Computed values

Calculations on Hf2Ru5GaSi2 [P4/mbm] with r²SCAN yield a volume of the unit cell of 296.2 Å³ and a number of formula units Z of 2. Calculations on Al₄C₂Ge [No. 160] with rev-vdW-DF2 yield a unit-cell volume (hexagonal axes) of 307.1 Å³, a number of formula units Z of 3 and a volume per atom of 14.62 Å³. With MACE-MPA-0 (machine-learned potential), we obtain for TiCu₂Pt₂ [No. 139] a unit cell volume (Z = 2) of 143.5 Å³. With r²SCAN, we obtain for La₃BiO₆ [No. 63] a volume of the conventional unit cell of 708.8 Å³ and a number of atoms in the cell of 40. Calculations on CsSnGeSiP₃ [No. 12] with r2SCAN+rVV10 yield a conventional cell volume of 762.4 Å³ and a number of atoms in the cell of 28. With r2SCAN+U, we obtain for ZnFe₂Sb₂O₈(OH)₂ [No. 14] a cell volume V (Z = 2) of 407.7 Å³. With r²SCAN, we obtain for Ra₃In₂O₅F₂ [No. 139] a unit-cell volume (Z = 2) of 419.8 Å³. Calculations on Ba₃Mg₂Cu₂P₄ [No. 164] with GGA-PBEsol yield a volume of the conventional unit cell (11 atoms) of 256.2 Å³. Calculations on LiAgBaF₆ [No. 149] with r²SCAN yield a unit cell volume (Z = 1) of 141.5 Å³. Calculations on Mo₅B₆ [No. 65] with r²SCAN yield a unit cell volume of 216.7 Å³ and a number of formula units Z of 2. Calculations on Ba₂PdAg [No. 225] with r2SCAN+rVV10 yield a conventional cell volume of 482.1 Å³ and a number of formula units Z of 4. Calculations on ScTiB4 [Immm] with r²SCAN yield a unit cell volume of 110.9 Å³, a number of atoms in the cell of 12 and a volume per atom of 9.241 Å³. With r²SCAN, we obtain for PtGe [No. 12] a volume of the conventional unit cell (16 atoms) of 271.5 Å³. With PET-OMat-S (machine-learned potential), we obtain for BaCo₂Si₂ [No. 139] a volume of the conventional unit cell (10 atoms) of 190.3 Å³ and a volume per atom of 19.03 Å³. Calculations on TiVO₄ [No. 65] with GGA-PBE yield a volume of the conventional unit cell (12 atoms) of 125.2 Å³. With r²SCAN, we obtain for KNi₂₀N₄ [No. 123] a unit cell volume of 310.8 Å³, a number of atoms in the cell of 25 and a volume per atom of 12.43 Å³.